According to r2SCAN+rVV10, C2H3ClCuN (space group Pnma) has a ρ_calc of 2.41 g cm⁻³. At the r2SCAN+rVV10 level, Se₂S (space group #1) shows an E above hull of 59 meV/atom, a cohesive energy Ec of 2.77 eV per atom and a ρ_calc of 3.58 g cm⁻³. At the r2SCAN, with independent particles level, Ba2N (space group R-3m) shows a k_film(365 nm) of 1.51 and a 365 nm refractive index (RI) of the film of 1.89. According to r2SCAN, Li₂Ga (space group #191) has a decomposition energy ΔEd (compound minus competing phases) of 34 meV/atom and a total density of states (TDOS) at EF of 0.25 per eV per atom.